Computed values

Task: estimate the MACE-MPA-0 (machine-learned potential) result for orthorhombic La₄Cu₃Ge in Pmm2, orthorhombic.
Answer: incompressibility 42 GPa

Task: estimate the DFT-PBEsol result for tetragonal CsBe₄P₃ in P4/mmm, tetragonal (uniaxial [100] strain of -1%) (remark: doubtful).
Answer: ⟨ε_∞⟩ 8.707 and n_∞ (orientational average) 2.951

Task: estimate the DFT-r2SCAN result for Mg6Cu16Si7 in Fm-3m.
Answer: ΔH_f -0.19 eV atom⁻¹

Task: estimate the DFT-HSE06 result for CaPt3Al2 in P6/mmm.
Answer: near-Fermi-level density of states (DOS, window half-width ≈ 0.2 eV) 0.228 states/eV per atom

Task: estimate the DFT-r2SCAN result for trigonal YAg₂InO₄ in P-3m1, trigonal (at a temperature of 300 K).
Answer: frequency at which the normalised accumulated lattice thermal conductivity for 100 nm crystallites reaches 50% 99 cm⁻¹ and frequency at which the normalised accumulated lattice thermal conductivity for 100 nm crystallites reaches 90% 228 cm⁻¹

Q: What does DFT-r2SCAN give for hexagonal SnNb₃S₆ in P6₃/mcm, hexagonal?
A: The Sn-site V_zz is -1.76 ×10²¹ V/m², the Sn-site field-gradient asymmetry parameter is 0.00, the S-site V_zz is 2.91 ×10²¹ V/m², the S-site field-gradient asymmetry parameter is 0.66, the size of the S NMR quadrupolar coupling C_Q is 4.88 MHz and the S NQR frequency ν_NQR (highest line) is 2.61 MHz.

Task: estimate the DFT-HSE06 result for Al segregated at the SiO₂/Si(001) interface on the Si site, abrupt interface model (1.69·10¹⁴ at./cm²) (remark: an idealized interface; this method failed its lab check).
Answer: E_seg (from bulk Si) -1.17 eV

Task: estimate the DFT-r2SCAN result for tetragonal BaCu₂Au₉ in I4₁/amd, tetragonal.
Answer: Ba-site V_zz 0.38 ×10²¹ V/m², Ba-site field-gradient asymmetry parameter 0.00, size of the Ba NMR quadrupolar coupling C_Q 2.16 MHz, Ba NQR frequency ν_NQR (highest line) 1.08 MHz, Cu-site V_zz 2.66 ×10²¹ V/m² and Cu-site field-gradient asymmetry parameter 0.29

Task: estimate the r2SCAN+rVV10 result for monoclinic RbMnP₂S₇ in C2, monoclinic.
Answer: plasma frequency 0.54 eV, r.m.s. Fermi speed 1.64 ×10⁵ m/s, ρ_0 × λ 290 ×10⁻¹⁶ Ω m², smallest intraband plasma frequency 0.27 eV, largest intraband plasma frequency 0.64 eV and ρ × λ (best axis) 212 ×10⁻¹⁶ Ω m²

Task: estimate the r2SCAN+rVV10 result for trigonal Mg₂CdO₃ in P-3m1, trigonal.
Answer: density 5.53 g/cc, E_hull (compound itself excluded from the hull) 53 meV/atom and atomization energy per atom 4.65 eV atom⁻¹

Q: What does r2SCAN + SOC give for valence-band holes in orthorhombic Sr₃SeS₂ in Immm, orthorhombic?
A: The Seebeck coefficient at 600 K and a carrier concentration of 1e+18 cm⁻³ is 625 uV/K, the Seebeck coefficient at 600 K and a carrier concentration of 1e+19 cm⁻³ is 428 uV/K, the Seebeck coefficient at 600 K and a carrier concentration of 1e+20 cm⁻³ is 241 uV/K and the Seebeck coefficient at 600 K and a carrier concentration of 1e+21 cm⁻³ is 107 uV/K.

Task: estimate the DFT-r2SCAN result for hexagonal K₂SeS in P6₃mc, hexagonal (+4.5% biaxial strain parallel to (0001), zero out-of-plane strain) (remark: without LO-TO splitting).
Answer: ω_max(Γ) 356 cm⁻¹